Formula	Symmetry	Functional	Result
Ge5 O16 Si3	P1, triclinic	rigid-ion Morse (force field)	cell volume V 316.4 Å³; number of formula units Z 1
Sr2TiNbO6	P4/mmm	SevenNet-l3i5 (machine-learned potential)	volume of the unit cell 130.2 Å³; number of atoms in the cell 10
Ba2ZnAs2	Ibam	DFT-PBEsol	cell volume (20 atoms) 591.0 Å³
iron titanium telluride (FeTi<sub>3</sub>Te<sub>6</sub>)	R-3, rhombohedral	DFT-r2SCAN	unit cell volume (hexagonal axes, 30 atoms) 760.2 Å³
FeSi	F-43m	MACE-MPA-0 (machine-learned potential)	unit cell volume (8 atoms) 142.3 Å³
barium cadmium bismuth telluride (Ba<sub>2</sub>Cd<sub>2</sub>Bi<sub>2</sub>Te)	R-3m, rhombohedral	DFT-PBE	cell volume (hexagonal axes) 798.0 Å³; number of formula units Z 3
RhIn2	P4/mmm	DFT-r2SCAN	unit cell volume 63.30 Å³; number of atoms in the cell 3
Zn2NiO4	P4122	r2SCAN+U	unit cell volume 280.3 Å³; number of atoms in the cell 28; volume per atom 10.01 Å³